RbHgCdBr5 (C2/c) was studied in r²SCAN+rVV10, where its energy above the hull (EAH) equals 46 meV atom⁻¹, its cohesion energy equals 2.36 eV atom⁻¹, its mass per unit volume equals 4.93 g/cm³ and its ΔEf with SOC equals -1.069 eV atom⁻¹.
C4H3N3O (Pna2_1, no. 33) was studied in r²SCAN+rVV10, where its energy above the hull (EAH) equals 226 meV atom⁻¹, its cohesion energy equals 5.16 eV atom⁻¹ and its mass per unit volume equals 1.68 g/cm³.
Within DFT (r2SCAN), TiFeRuSi (F-43m, no. 216) is found to have an energy above the hull (EAH) of 39 meV atom⁻¹, a cohesion energy of 5.79 eV atom⁻¹ and a mass per unit volume of 7.84 g/cm³.
Bi2O2S (C2/c, no. 15) was studied in DFT (r2SCAN), where its energy above the hull (EAH) equals 124 meV atom⁻¹, its cohesion energy equals 3.56 eV atom⁻¹, its mass per unit volume equals 7.93 g/cm³ and its ΔEf with SOC equals -0.754 eV atom⁻¹.
MgCdSe2 (Pmn2_1, no. 31) was studied in r²SCAN+rVV10, where its energy above the hull (EAH) equals 80 meV atom⁻¹, its cohesion energy equals 3.16 eV atom⁻¹ and its mass per unit volume equals 4.87 g/cm³.
K3AcSc2Te6 (C2/m, no. 12) was studied in r²SCAN+rVV10, where its energy above the hull (EAH) equals 30 meV atom⁻¹, its cohesion energy equals 4.05 eV atom⁻¹, its mass per unit volume equals 4.74 g/cm³ and its ΔEf with SOC equals -1.539 eV atom⁻¹.
Eu3RuO7 (Cmcm, no. 63) was studied in DFT (r2SCAN), where its energy above the hull (EAH) equals 0.0 meV atom⁻¹, its cohesion energy equals 5.55 eV atom⁻¹ and its mass per unit volume equals 7.64 g/cm³.
Within r²SCAN+rVV10, CsAgPaS3 (Cmcm) is found to have an energy above the hull (EAH) of 53 meV atom⁻¹, a cohesion energy of 4.83 eV atom⁻¹, a mass per unit volume of 5.68 g/cm³ and a ΔEf with SOC of -1.482 eV atom⁻¹.
Ba4Ta2O9 (C2/c, no. 15) was studied in DFT (r2SCAN), where its energy above the hull (EAH) equals 20 meV atom⁻¹, its cohesion energy equals 6.52 eV atom⁻¹, its mass per unit volume equals 7.02 g/cm³ and its ΔEf with SOC equals -3.211 eV atom⁻¹.
Within r²SCAN+U, TlNiCo3O8 (C2/m, no. 12) is found to have an energy above the hull (EAH) of 87 meV atom⁻¹, a mass per unit volume of 6.24 g/cm³ and a ΔEf with SOC of -0.969 eV atom⁻¹.
LiNpSn2Br8 (P2/m, no. 10) was studied in r²SCAN+rVV10, where its energy above the hull (EAH) equals 69 meV atom⁻¹, its cohesion energy equals 3.40 eV atom⁻¹ and its mass per unit volume equals 4.74 g/cm³.
Within r²SCAN+U, FrU(PO4)2 (P-3m1) is found to have an energy above the hull (EAH) of 0.0 meV atom⁻¹ and a mass per unit volume of 4.61 g/cm³.
MoTeSe (P63mc) was studied in r²SCAN+rVV10, where its energy above the hull (EAH) equals 24 meV atom⁻¹, its cohesion energy equals 4.24 eV atom⁻¹, its mass per unit volume equals 7.29 g/cm³ and its ΔEf with SOC equals -0.501 eV atom⁻¹.
Within DFT (r2SCAN), Y2UPu3N6 (C2/m) is found to have an energy above the hull (EAH) of 0.0 meV atom⁻¹, a cohesion energy of 6.08 eV atom⁻¹, a mass per unit volume of 11.36 g/cm³ and a ΔEf with SOC of -1.749 eV atom⁻¹.
Within r²SCAN+rVV10, Li2ThSnCl8 (P-1, no. 2) is found to have an energy above the hull (EAH) of 83 meV atom⁻¹, a cohesion energy of 3.97 eV atom⁻¹, a mass per unit volume of 3.27 g/cm³ and a ΔEf with SOC of -2.006 eV atom⁻¹.
Within r²SCAN+U, Ce3PuO8 (Cmmm, no. 65) is found to have an energy above the hull (EAH) of 2 meV atom⁻¹ and a mass per unit volume of 8.21 g/cm³.
Within r²SCAN+rVV10, K3YbAt6 (C2) (remark: One compound that might be among its lowest competing phases, Yb6At13 (structure by analogy, space group P-1, with 38 atoms in its primitive cell), went uncalculated, so the energy above the hull may be too low) is found to have an energy above the hull (EAH) of 51 meV atom⁻¹.
RbH2I3 (P-1, no. 2) was studied in r²SCAN+rVV10, where its energy above the hull (EAH) equals 55 meV atom⁻¹, its cohesion energy equals 2.19 eV atom⁻¹, its mass per unit volume equals 3.60 g/cm³ and its ΔEf with SOC equals -0.537 eV atom⁻¹.
C14H12F12I2N2 (P-1, no. 2) was studied in r²SCAN+rVV10, where its energy above the hull (EAH) equals 325 meV atom⁻¹, its cohesion energy equals 4.44 eV atom⁻¹, its mass per unit volume equals 2.39 g/cm³ and its ΔEf with SOC equals -0.655 eV atom⁻¹.
MgNiP4O12 (C2/c, no. 15) was studied in r²SCAN+U, where its energy above the hull (EAH) equals 0.0 meV atom⁻¹ and its mass per unit volume equals 3.16 g/cm³.
Within DFT (r2SCAN), Na2LiIrH6 (P-3m1, no. 164) is found to have an energy above the hull (EAH) of 0.0 meV atom⁻¹, a cohesion energy of 2.98 eV atom⁻¹, a mass per unit volume of 3.57 g/cm³ and a ΔEf with SOC of -0.495 eV atom⁻¹.
Cs3Pu2Cl8 (P-1, no. 2) was studied in r²SCAN+U, where its energy above the hull (EAH) equals 22 meV atom⁻¹ and its mass per unit volume equals 3.86 g/cm³.
Cs2CuCdBr5 (Cmc2_1, no. 36) was studied in r²SCAN+rVV10, where its energy above the hull (EAH) equals 46 meV atom⁻¹, its cohesion energy equals 2.93 eV atom⁻¹ and its mass per unit volume equals 4.50 g/cm³.
Within r²SCAN+rVV10, Fr4KBr5 (I4/m, no. 87) is found to have an energy above the hull (EAH) of 59 meV atom⁻¹, a mass per unit volume of 4.72 g/cm³ and a ΔEf with SOC of -1.931 eV atom⁻¹.
Within r²SCAN+rVV10, C12H8O2N4 (C2/m, no. 12) is found to have an energy above the hull (EAH) of 347 meV atom⁻¹, a cohesion energy of 5.24 eV atom⁻¹ and a mass per unit volume of 1.65 g/cm³.
1T-TiS2 (P-3m1, no. 164) was studied in r²SCAN+rVV10, where its energy above the hull (EAH) equals 0.0 meV atom⁻¹, its cohesion energy equals 5.20 eV atom⁻¹ and its mass per unit volume equals 3.22 g/cm³. When it is measured, the cohesive energy is 326.2 kcal/mol, or 4.715 eV per atom (CdI2 type) and the density is 3.27 g/cm³ (C6).
MgI2·2H2O (C2/m) was studied in r²SCAN+rVV10, where its energy above the hull (EAH) equals 0.0 meV atom⁻¹, its cohesion energy equals 3.38 eV atom⁻¹, its mass per unit volume equals 3.36 g/cm³ and its ΔEf with SOC equals -1.173 eV atom⁻¹.
Within r²SCAN+U+rVV10, (NH4)2VF5 (Pnma, no. 62) is found to have an energy above the hull (EAH) of 0.0 meV atom⁻¹ and a mass per unit volume of 2.36 g/cm³.
CuAl3Se5 (P1, no. 1) was studied in DFT (r2SCAN), where its energy above the hull (EAH) equals 2 meV atom⁻¹, its cohesion energy equals 3.93 eV atom⁻¹ and its mass per unit volume equals 4.25 g/cm³.
Within r²SCAN+rVV10, Rb3CeP2Se8 (P2_1/c, no. 14) is found to have an energy above the hull (EAH) of 0.0 meV atom⁻¹, a cohesion energy of 3.62 eV atom⁻¹ and a mass per unit volume of 4.19 g/cm³.
RbSn2(AsO4)3 (R-3c, no. 167) was studied in DFT (r2SCAN), where its energy above the hull (EAH) equals 11 meV atom⁻¹, its cohesion energy equals 4.38 eV atom⁻¹, its mass per unit volume equals 4.43 g/cm³ and its ΔEf with SOC equals -1.602 eV atom⁻¹.
Ba7Cl2F12 (P-6) was studied in DFT (r2SCAN), where its energy above the hull (EAH) equals 2 meV atom⁻¹, its cohesion energy equals 5.33 eV atom⁻¹ and its mass per unit volume equals 5.12 g/cm³.